crystal & space group & system & measured & theory & remark & ΔHf [eV/atom] \\
\hline
NOSc2 & C2/c, monoclinic & - & - & r²SCAN & - & -2.77 \\
Pt3Ga5 & P63/mmc & - & - & r²SCAN & - & -0.45 \\
Cl5Li2Tl & I4mm, tetragonal & - & - & r²SCAN & - & -1.35 \\
B2CrV & C2/m, monoclinic & 4/4 superlattice & - & r²SCAN & - & -0.64 \\
AlY2 & Cmcm, orthorhombic & - & - & r²SCAN & - & -0.29 \\
Cs2Hg3I8 & Cm, monoclinic & - & - & r2SCAN+D3 & - & -0.81 \\
Mg2Ni2Ta2O9 & P-3c1 & - & - & r2SCAN+U & - & -2.67 \\
AuSbSr & I41md, tetragonal & - & - & r2SCAN+rVV10 & - & -0.93 \\
ordered Rb0.5K0.5C & Cc, monoclinic & - & - & PBEsol & - & 0.36 \\
Ag4CuCl5 & R3m & - & - & PBEsol & - & -0.39 \\
O3Pb2 & P21/c, monoclinic & - & formation enthalpy = -491.7 kJ/mol (298 K) & PBE & - & -0.93 \\
OSZn2 & I-42d, tetragonal & - & - & PBEsol & - & -1.09 \\
MoCu2 & P6/mmm & - & - & RPA@r2SCAN & - & 0.27 \\
Ti5C4H & I4/m, tetragonal & - & - & r²SCAN & - & -0.93 \\
K2RbS6Sc3 & Cm, monoclinic & - & - & PBEsol & - & -1.79 \\
NiO4Rb3 & C2/m, monoclinic & - & - & r2SCAN+U & - & -1.18 \\
Fe3InSn5 & P6/mmm & - & - & r²SCAN & - & 0.13 \\
ordered AuIn0.5Al0.5Te2 & I-4, tetragonal & - & - & r²SCAN & - & -0.32 \\
CuIn3P2S2 & P-4m2, tetragonal & - & - & r²SCAN & - & -0.49 \\
Sb4Te7Y & P-3m1, trigonal & - & - & r2SCAN+rVV10 & - & -0.38 \\
zero-dimensional perovskite Br6Cs4Pb & R-3c, rhombohedral & - & - & optB86b-vdW & - & -1.65 \\
InZn16Zr2 & R3m, rhombohedral & - & - & r²SCAN & - & -0.16 \\
kalininite (Cr2S4Zn) & - & - & - & PBE+D3 & D3 may have made this false & -0.87 \\
C9H11ClCuN6 & Pmn21 & - & - & r2SCAN+rVV10 & - & -0.10 \\